r2SCAN+rVV10 predicts that Im-3m Na(100) on I4mm Pb2ZrTiO6(110) [perovskite (100)] has a minimum distance across the interface d$_{min}$ of 2.38 Å and an interface dipole potential of 0.279 eV.
r2SCAN+rVV10 predicts that Fm-3m Ag(100) on P4/nmm CaHI(001), fit 2 has a minimum distance across the interface d$_{min}$ of 3.07 Å and an interface dipole potential of 0.761 eV.
r2SCAN+rVV10 gives a Sc$_{5}$Si$_{3}$(10$\bar{1}$0) (P6$_{3}$/mcm)/KZnF$_{3}$(110) (Pm$\bar{3}$m) stack a minimum distance across the interface d$_{min}$ of 2.02 Å and an interface dipole potential of -0.60 eV.
r2SCAN+rVV10 predicts that a LiTl(110) (Pm$\bar{3}$m)/InP(110) (F$\bar{4}$3m) stack has a minimum distance across the interface d$_{min}$ of 2.52 Å and an interface dipole potential of -0.98 eV.
r2SCAN+rVV10 gives a MgAl$_{2}$O$_{4}$(100) (Fd$\bar{3}$m)/Ge(100) (Fd$\bar{3}$m) stack, coincidence cell 2 a minimum distance across the interface d$_{min}$ of 1.92 Å.
r2SCAN+rVV10 predicts that a BaMoO$_{3}$(111) (Pm$\bar{3}$m)/AlGa$_{3}$N$_{4}$(010) (Cm) [wurtzite (11-20)] stack has a minimum distance across the interface d$_{min}$ of 1.86 Å and an interface dipole potential of -0.16 eV.
r2SCAN+rVV10 gives a MgCu$_{2}$(111) (Fd$\bar{3}$m)/GeSb$_{2}$Te$_{4}$(0001) (R$\bar{3}$m) stack a minimum distance across the interface d$_{min}$ of 2.65 Å.
r2SCAN+rVV10 predicts that a CuAl$_{2}$(101) (I4/mcm)/CuBSe$_{2}$(110) (I$\bar{4}$2d) stack has a minimum distance across the interface d$_{min}$ of 2.05 Å and an interface dipole potential of 0.16 eV.
r2SCAN+rVV10 predicts that a ZrTe$_{2}$(0001) (P$\bar{3}$m1)/K$_{3}$As(0001) (P6$_{3}$/mmc) stack, coincidence cell 2 has a minimum distance across the interface d$_{min}$ of 3.38 Å and an interface dipole potential of 2.80 eV.
r2SCAN+rVV10 predicts that a Pd(110) (Fm$\bar{3}$m)/AlGaAs$_{2}$(100) (P$\bar{4}$m2) [zincblende (110)] stack has a minimum distance across the interface d$_{min}$ of 2.39 Å and an interface dipole potential of 0.12 eV.
r2SCAN+rVV10 gives a TiSi$_{2}$(010) (Cmcm)/MgMoN$_{2}$(0001) (P6$_{3}$/mmc) stack a minimum distance across the interface d$_{min}$ of 2.72 Å and an interface dipole potential of 1.79 eV.
r2SCAN+rVV10 predicts that a NbAs(001) (I4$_{1}$md)/RuB$_{2}$(100) (Pmmn) stack, coincidence cell 4 has a minimum distance across the interface d$_{min}$ of 2.27 Å.